First-principles data

Ra₃In₂O₅Cl₂ (I4/mmm) was studied in DFT-r2SCAN, where its isochoric heat capacity (50 K) equals 89 J/(mol K), its isochoric heat capacity (100 K) equals 173 J/(mol K), its isochoric heat capacity (200 K) equals 242 J/(mol K), its isochoric heat capacity (298 K) equals 268 J/(mol K), its isochoric heat capacity (600 K) equals 290 J/(mol K) and its isochoric heat capacity (1000 K) equals 296 J/(mol K).

the strontium iron tantalum oxide Sr₂FeTaO₆ (P2₁/c) was studied in r²SCAN+U, where its isochoric heat capacity (50 K) equals 39 J/(mol K), its isochoric heat capacity (100 K) equals 97 J/(mol K), its isochoric heat capacity (200 K) equals 168 J/(mol K), its isochoric heat capacity (298 K) equals 201 J/(mol K), its isochoric heat capacity (600 K) equals 235 J/(mol K) and its isochoric heat capacity (1000 K) equals 244 J/(mol K).

the bismuth iron oxide Bi₃FeO₇ (P2₁) was studied in r²SCAN+U, where its isochoric heat capacity (50 K) equals 52 J/(mol K), its isochoric heat capacity (100 K) equals 112 J/(mol K), its isochoric heat capacity (200 K) equals 191 J/(mol K), its isochoric heat capacity (298 K) equals 228 J/(mol K), its isochoric heat capacity (600 K) equals 261 J/(mol K) and its isochoric heat capacity (1000 K) equals 270 J/(mol K).

Cd2(SO4)(OH)2 (C2/c) was studied in DFT-r2SCAN, where its isochoric heat capacity (50 K) equals 45 J/(mol K), its isochoric heat capacity (100 K) equals 86 J/(mol K), its isochoric heat capacity (200 K) equals 140 J/(mol K), its isochoric heat capacity (298 K) equals 175 J/(mol K), its isochoric heat capacity (600 K) equals 226 J/(mol K) and its isochoric heat capacity (1000 K) equals 248 J/(mol K).

Within r²SCAN+rVV10, BiSbTe₃ (R3m) is found to have an isochoric heat capacity (50 K) of 78.0 J/(mol K), an isochoric heat capacity (100 K) of 109.0 J/(mol K), an isochoric heat capacity (200 K) of 120.5 J/(mol K), an isochoric heat capacity (298 K) of 123.0 J/(mol K), an isochoric heat capacity (600 K) of 124.0 J/(mol K) and an isochoric heat capacity (1000 K) of 124.5 J/(mol K).

Sr3Gd4O9 (R3) was studied in DFT-r2SCAN, where its isochoric heat capacity (50 K) equals 83 J/(mol K), its isochoric heat capacity (100 K) equals 187 J/(mol K), its isochoric heat capacity (200 K) equals 298 J/(mol K), its isochoric heat capacity (298 K) equals 344 J/(mol K), its isochoric heat capacity (600 K) equals 384 J/(mol K) and its isochoric heat capacity (1000 K) equals 394 J/(mol K).

SrLa2SnO6 (R-3) was studied in DFT-r2SCAN, where its isochoric heat capacity (50 K) equals 45 J/(mol K), its isochoric heat capacity (100 K) equals 104 J/(mol K), its isochoric heat capacity (200 K) equals 175 J/(mol K), its isochoric heat capacity (298 K) equals 208 J/(mol K), its isochoric heat capacity (600 K) equals 237 J/(mol K) and its isochoric heat capacity (1000 K) equals 245 J/(mol K).

Within r²SCAN+rVV10, the lanthanum aluminum telluride LaAlTe₂ (Pm) is found to have an isochoric heat capacity (50 K) of 42.4 J/(mol K), an isochoric heat capacity (100 K) of 74.0 J/(mol K), an isochoric heat capacity (200 K) of 91.6 J/(mol K), an isochoric heat capacity (298 K) of 95.6 J/(mol K), an isochoric heat capacity (600 K) of 98.8 J/(mol K) and an isochoric heat capacity (1000 K) of 99.6 J/(mol K).

Within DFT-r2SCAN, barium indate (Ba2In2O5) (C2/m) is found to have an isochoric heat capacity (50 K) of 52.2 J/(mol K), an isochoric heat capacity (100 K) of 108.0 J/(mol K), an isochoric heat capacity (200 K) of 167.4 J/(mol K), an isochoric heat capacity (298 K) of 192.6 J/(mol K), an isochoric heat capacity (600 K) of 215.1 J/(mol K) and an isochoric heat capacity (1000 K) of 221.4 J/(mol K).

Within DFT-r2SCAN, Ca4Al6O13 (I-43m) is found to have an isochoric heat capacity (50 K) of 53 J/(mol K), an isochoric heat capacity (100 K) of 154 J/(mol K), an isochoric heat capacity (200 K) of 304 J/(mol K), an isochoric heat capacity (298 K) of 398 J/(mol K), an isochoric heat capacity (600 K) of 513 J/(mol K) and an isochoric heat capacity (1000 K) of 550 J/(mol K).

Within DFT-r2SCAN, Fe₉Co₇ intermetallic (Pm-3m) is found to have an isochoric heat capacity (50 K) of 35 J/(mol K), an isochoric heat capacity (100 K) of 171 J/(mol K), an isochoric heat capacity (200 K) of 314 J/(mol K), an isochoric heat capacity (298 K) of 357 J/(mol K), an isochoric heat capacity (600 K) of 389 J/(mol K) and an isochoric heat capacity (1000 K) of 395 J/(mol K).

lithium hydride (LiH) (Fm-3m) was studied in DFT-r2SCAN, where its isochoric heat capacity (50 K) equals 0.6 J/(mol K), its isochoric heat capacity (100 K) equals 5.8 J/(mol K), its isochoric heat capacity (200 K) equals 17.8 J/(mol K), its isochoric heat capacity (298 K) equals 26.6 J/(mol K), its isochoric heat capacity (600 K) equals 40.8 J/(mol K) and its isochoric heat capacity (1000 K) equals 46.2 J/(mol K). As measured, it has a heat capacity of 27.87 J/(mol K) (298 K).

Within DFT-r2SCAN, Ca₄As₂S (I-42d) is found to have an isochoric heat capacity (50 K) of 48.3 J/(mol K), an isochoric heat capacity (100 K) of 112.7 J/(mol K), an isochoric heat capacity (200 K) of 154.7 J/(mol K), an isochoric heat capacity (298 K) of 165.2 J/(mol K), an isochoric heat capacity (600 K) of 172.2 J/(mol K) and an isochoric heat capacity (1000 K) of 173.6 J/(mol K).

Within r²SCAN+U, the magnesium cobalt tin oxide MgCoSnO₄ (Imma) is found to have an isochoric heat capacity (50 K) of 13.3 J/(mol K), an isochoric heat capacity (100 K) of 45.5 J/(mol K), an isochoric heat capacity (200 K) of 102.9 J/(mol K), an isochoric heat capacity (298 K) of 133.0 J/(mol K), an isochoric heat capacity (600 K) of 162.4 J/(mol K) and an isochoric heat capacity (1000 K) of 170.1 J/(mol K).

Within DFT-r2SCAN, Cu₂CdSiS₄ (I-42m) is found to have an isochoric heat capacity (50 K) of 52.8 J/(mol K), an isochoric heat capacity (100 K) of 102.4 J/(mol K), an isochoric heat capacity (200 K) of 156.0 J/(mol K), an isochoric heat capacity (298 K) of 176.0 J/(mol K), an isochoric heat capacity (600 K) of 192.8 J/(mol K) and an isochoric heat capacity (1000 K) of 196.8 J/(mol K).

Within DFT-r2SCAN, the calcium magnesium phosphide CaMg₅P₄ (P-3m1) is found to have an isochoric heat capacity (50 K) of 35 J/(mol K), an isochoric heat capacity (100 K) of 113 J/(mol K), an isochoric heat capacity (200 K) of 195 J/(mol K), an isochoric heat capacity (298 K) of 222 J/(mol K), an isochoric heat capacity (600 K) of 242 J/(mol K) and an isochoric heat capacity (1000 K) of 247 J/(mol K).

ZnAl2O4 spinel (Fd-3m) was studied in DFT-r2SCAN, where its isochoric heat capacity (50 K) equals 7.0 J/(mol K), its isochoric heat capacity (100 K) equals 29.4 J/(mol K), its isochoric heat capacity (200 K) equals 82.6 J/(mol K), its isochoric heat capacity (298 K) equals 117.6 J/(mol K), its isochoric heat capacity (600 K) equals 156.8 J/(mol K) and its isochoric heat capacity (1000 K) equals 168.0 J/(mol K). Experimentally, ZnAl2O4 (Fd-3m) has a heat capacity of 124 J/(mol K) (spinel).

Within DFT-r2SCAN, MoRu₃ intermetallic (P6₃/mmc) is found to have an isochoric heat capacity (50 K) of 18.8 J/(mol K), an isochoric heat capacity (100 K) of 59.2 J/(mol K), an isochoric heat capacity (200 K) of 86.8 J/(mol K), an isochoric heat capacity (298 K) of 93.6 J/(mol K), an isochoric heat capacity (600 K) of 98.0 J/(mol K) and an isochoric heat capacity (1000 K) of 99.2 J/(mol K).

Sr₄MgSi₂N₆ (Fddd) was studied in DFT-r2SCAN, where its isochoric heat capacity (50 K) equals 48 J/(mol K), its isochoric heat capacity (100 K) equals 114 J/(mol K), its isochoric heat capacity (200 K) equals 196 J/(mol K), its isochoric heat capacity (298 K) equals 243 J/(mol K), its isochoric heat capacity (600 K) equals 298 J/(mol K) and its isochoric heat capacity (1000 K) equals 313 J/(mol K).

magnesium tin nitride (MgSnN2) (I-42d) was studied in DFT-r2SCAN, where its isochoric heat capacity (50 K) equals 9.2 J/(mol K), its isochoric heat capacity (100 K) equals 26.4 J/(mol K), its isochoric heat capacity (200 K) equals 54.8 J/(mol K), its isochoric heat capacity (298 K) equals 72.8 J/(mol K), its isochoric heat capacity (600 K) equals 91.2 J/(mol K) and its isochoric heat capacity (1000 K) equals 96.4 J/(mol K).

VPt₈ intermetallic (I4/mmm) was studied in DFT-r2SCAN, where its isochoric heat capacity (50 K) equals 88.2 J/(mol K), its isochoric heat capacity (100 K) equals 168.3 J/(mol K), its isochoric heat capacity (200 K) equals 207.9 J/(mol K), its isochoric heat capacity (298 K) equals 216.9 J/(mol K), its isochoric heat capacity (600 K) equals 222.3 J/(mol K) and its isochoric heat capacity (1000 K) equals 224.1 J/(mol K).

rhombohedral lanthanum aluminate (LaAlO3) (R-3c) was studied in DFT-r2SCAN, where its isochoric heat capacity (50 K) equals 12.5 J/(mol K), its isochoric heat capacity (100 K) equals 35.0 J/(mol K), its isochoric heat capacity (200 K) equals 72.0 J/(mol K), its isochoric heat capacity (298 K) equals 93.5 J/(mol K), its isochoric heat capacity (600 K) equals 115.0 J/(mol K) and its isochoric heat capacity (1000 K) equals 121.0 J/(mol K). When LaAlO3 (R-3c) is measured, the heat capacity is 185.29 J/(mol K) for La2Al2O6 (298 K).

the scandium ruthenium carbide ScRu₃C (Pm-3m) was studied in DFT-r2SCAN, where its isochoric heat capacity (50 K) equals 19.0 J/(mol K), its isochoric heat capacity (100 K) equals 59.5 J/(mol K), its isochoric heat capacity (200 K) equals 92.5 J/(mol K), its isochoric heat capacity (298 K) equals 105.5 J/(mol K), its isochoric heat capacity (600 K) equals 119.0 J/(mol K) and its isochoric heat capacity (1000 K) equals 122.5 J/(mol K).

Within DFT-r2SCAN, Bi12SiO20 (I23) is found to have an isochoric heat capacity (50 K) of 205 J/(mol K), an isochoric heat capacity (100 K) of 370 J/(mol K), an isochoric heat capacity (200 K) of 571 J/(mol K), an isochoric heat capacity (298 K) of 673 J/(mol K), an isochoric heat capacity (600 K) of 776 J/(mol K) and an isochoric heat capacity (1000 K) of 805 J/(mol K).

Within DFT-r2SCAN, LaCdSbO (P4/nmm) is found to have an isochoric heat capacity (50 K) of 39.2 J/(mol K), an isochoric heat capacity (100 K) of 67.2 J/(mol K), an isochoric heat capacity (200 K) of 87.2 J/(mol K), an isochoric heat capacity (298 K) of 93.6 J/(mol K), an isochoric heat capacity (600 K) of 98.0 J/(mol K) and an isochoric heat capacity (1000 K) of 99.2 J/(mol K).

KTeOF3 (P42/n) was studied in DFT-r2SCAN, where its isochoric heat capacity (50 K) equals 37.8 J/(mol K), its isochoric heat capacity (100 K) equals 74.4 J/(mol K), its isochoric heat capacity (200 K) equals 111.6 J/(mol K), its isochoric heat capacity (298 K) equals 128.4 J/(mol K), its isochoric heat capacity (600 K) equals 143.4 J/(mol K) and its isochoric heat capacity (1000 K) equals 147.0 J/(mol K).

NZP-type CaHf₄(PO₄)₆ was studied in DFT-r2SCAN, where its isochoric heat capacity (50 K) equals 108 J/(mol K), its isochoric heat capacity (100 K) equals 256 J/(mol K), its isochoric heat capacity (200 K) equals 452 J/(mol K), its isochoric heat capacity (298 K) equals 574 J/(mol K), its isochoric heat capacity (600 K) equals 752 J/(mol K) and its isochoric heat capacity (1000 K) equals 822 J/(mol K).

Within DFT-r2SCAN, the zinc scandium indium sulfide ZnScInS₄ (Imma) is found to have an isochoric heat capacity (50 K) of 38.5 J/(mol K), an isochoric heat capacity (100 K) of 91.7 J/(mol K), an isochoric heat capacity (200 K) of 142.8 J/(mol K), an isochoric heat capacity (298 K) of 158.9 J/(mol K), an isochoric heat capacity (600 K) of 170.8 J/(mol K) and an isochoric heat capacity (1000 K) of 172.9 J/(mol K).

Within DFT-r2SCAN, MgRuO4 (P21/c) is found to have an isochoric heat capacity (50 K) of 9.6 J/(mol K), an isochoric heat capacity (100 K) of 36.0 J/(mol K), an isochoric heat capacity (200 K) of 84.0 J/(mol K), an isochoric heat capacity (298 K) of 110.4 J/(mol K), an isochoric heat capacity (600 K) of 137.4 J/(mol K) and an isochoric heat capacity (1000 K) of 145.2 J/(mol K).

AgGaGeSe4 (I-4) was studied in r²SCAN+rVV10, where its isochoric heat capacity (50 K) equals 67.2 J/(mol K), its isochoric heat capacity (100 K) equals 118.3 J/(mol K), its isochoric heat capacity (200 K) equals 155.4 J/(mol K), its isochoric heat capacity (298 K) equals 165.2 J/(mol K), its isochoric heat capacity (600 K) equals 172.2 J/(mol K) and its isochoric heat capacity (1000 K) equals 173.6 J/(mol K).

BiPtScO6 (P42nm) was studied in DFT-r2SCAN, where its isochoric heat capacity (50 K) equals 25.2 J/(mol K), its isochoric heat capacity (100 K) equals 70.2 J/(mol K), its isochoric heat capacity (200 K) equals 134.1 J/(mol K), its isochoric heat capacity (298 K) equals 170.1 J/(mol K), its isochoric heat capacity (600 K) equals 207.9 J/(mol K) and its isochoric heat capacity (1000 K) equals 217.8 J/(mol K).

Eu2MgSi2O7 (P-421m) was studied in DFT-r2SCAN, where its isochoric heat capacity (50 K) equals 46 J/(mol K), its isochoric heat capacity (100 K) equals 98 J/(mol K), its isochoric heat capacity (200 K) equals 168 J/(mol K), its isochoric heat capacity (298 K) equals 211 J/(mol K), its isochoric heat capacity (600 K) equals 266 J/(mol K) and its isochoric heat capacity (1000 K) equals 287 J/(mol K).